DFT results

- YMnCo4 (Cmmm): r2SCAN meta-GGA magnetic moment 1.6 μB per atom
- hexagonal Mo1 N3 Nb2 (P-6m2, No. 187): GGA-PBEsol volume 10 Å³ per atom
- beta-Sn (I41/amd), +1.6% biaxial strain in the (001) plane: GFN1-xTB (tight binding) (remark: without LO-TO splitting) highest zone-center phonon 194 cm⁻¹; vs expt.: unstrained Sn (β-Sn, I41/amd): highest zone-centre phonon 132.5 cm⁻¹ (Γ5 mode, neutron scattering)
- tetragonal Ca1 In4 Mg1 Sn2 (P4/mmm, No. 123): r2SCAN meta-GGA density 6.21 g/cm³, energy above competing phases 65 meV/atom, cohesive energy 2.70 eV/atom, states at Fermi level 0.41 per eV per atom
- Na3MoRh2As3 (P21/m): GGA-PBEsol density 5.75 g/cm³, states at Fermi level 0.33 per eV per atom
- hexagonal H6 N3 Y1 (P63/m, No. 176): r2SCAN+D3 formation energy -0.7 eV per atom
- tetragonal Ge1 Lu1 Zr1 (P4/nmm, No. 129): r2SCAN meta-GGA volume 22 Å³ per atom
- rock-salt CrN: r2SCAN, averaged at 300 K mean hole mass 1.04 mₑ